DFT results

## monoclinic NdPaC2 [P2/m], (11-3) surface plane
r²SCAN results
work function: 2.36 eV

## rhombohedral Rb6NpO6 [R-3]
r2SCAN+U results
magnetisation: 0.042 T